DFT results

Within r²SCAN, Sr2Sb2O5 (Pnma) is found to have a mean Bader basin volume V_Bader of Sr of 17.6 Å^3, a mean Bader basin volume V_Bader of Sb of 22.3 Å^3 and a mean Bader basin volume V_Bader of O of 17.0 Å^3.
Within mBEEF, Ti3Ir2Pt (#123) ((001) biaxial strain, ε_∥ = +2.4%, ε_⊥ = 0) is found to have an electronic DOS in a window of about ±0.2 eV centered on the Fermi energy of 0.983 states/eV per atom, a ΔE vs. the undeformed cell of 25.32 meV per atom and an average in-plane normal stress (+ tensile, − compressive) of 11.60 GPa.
Within r²SCAN, Zr2MnIr4Si3 (#115) is found to have an ω_p of 2.51 eV, an RMS Fermi velocity of 2.84 ×10⁵ m/s, a ρ_0 × λ of 23.7 ×10⁻¹⁶ Ω m², a minimum plasma energy ħω_p of 2.06 eV, a Drude plasma energy (maximum over directions) of 2.70 eV and an electrical resistivity times electron mean free path (ρ·λ) for transport along the best axis of 20.9 ×10⁻¹⁶ Ω m².
Within r2SCAN+rVV10, C16H11AgN4O3 (#2) is found to have an electron DOS effective mass of 6.7 mₑ, an effective DOS N_c (T = 300 K) of 4.3e+20 cm⁻³, an energy difference between the first and second conduction bands of 0.18 eV, a hole effective mass of 45 mₑ, a hole DOS mass m_dh of 14 mₑ and an effective density of states in the valence band at 300 K of 1.3e+21 cm⁻³.
Within HSE06, Ag2CuInS4 (#82) is found to have a theoretical band gap E_g of 0.00 eV.
Within r2SCAN+rVV10, Cs2TmLuS4 (P-3m1) is found to have a ΔH_f of -2.15 eV atom⁻¹.
Within r²SCAN, a (010)-oriented ordered Ga0.75Al0.25 surface (#65) (top layer half a plane of GaAl, then 2 Ga) is found to have an E_vac − E_F of 4.27 eV.
Within LDA, RbPSe6 (Pca21) is found to have a ΔH_f of -0.33 eV atom⁻¹.